First-principles data

## PtGe in #198
vdW-DF-cx results
cell volume V: 131.4 Å³
number of atoms in the cell: 8
volume per atom: 16.43 Å³

## La<sub>2</sub>MgO<sub>4</sub> in #139
DFT-r2SCAN results
cell volume V (14 atoms): 205.4 Å³

## ScV<sub>6</sub>Ge<sub>6</sub> in #191
DFT-r2SCAN results
cell volume V: 194.7 Å³
number of atoms in the cell: 13

## TiCl<sub>3</sub> in #221
rev-vdW-DF2 results
cell volume V (Z = 1): 109.6 Å³
volume per atom: 27.40 Å³

## Sn<sub>3</sub>P<sub>4</sub> in #176
PET-MAD-S 1.6 (machine-learned potential) results
cell volume V (14 atoms): 415.2 Å³
volume per atom: 29.65 Å³

## AgPd2F6 in C2/m
DFT-r2SCAN results
cell volume V: 302.8 Å³
number of atoms in the cell: 18

## VCu in #221
DFT-HSE06 results
cell volume V: 25.38 Å³
number of atoms in the cell: 2

## RuWN in P4/nmm
DFT-PBEsol results
cell volume V: 68.08 Å³
number of atoms in the cell: 6

## Na<sub>4</sub>AuBr<sub>2</sub>Cl in #10
DFT-PBEsol results
cell volume V (8 atoms): 201.4 Å³
volume per atom: 25.18 Å³

## β-Hg
PET-MAD-S 1.6 (machine-learned potential) results
remark: doubtful: it relaxed to a cell whose proportions differ from the given one's by over 8%
cell volume V (2 atoms): 54.04 Å³
volume per atom: 27.02 Å³

## CaMg<sub>2</sub>P<sub>2</sub> in #164
DFT-PBEsol results
cell volume V (5 atoms): 105.5 Å³
volume per atom: 21.10 Å³

## SnSi<sub>2</sub>O<sub>6</sub> in #21
DFT-PBE results
cell volume V (Z = 2): 297.8 Å³